Cr(110) deposited on Nb2O5(110) (B-type pentoxide structure) by r2SCAN+rVV10 → film–substrate separation 1.03 Å
Pd(111) on BaO(001) (rock salt structure) by r2SCAN+rVV10 → film–substrate separation 2.42 Å
Pt(001) deposited on TiO2(101) (rutile structure) by r2SCAN+rVV10 → film–substrate separation 1.64 Å
Rh(111) deposited on PbO(001) (litharge structure) by r2SCAN+rVV10 → film–substrate separation 2.44 Å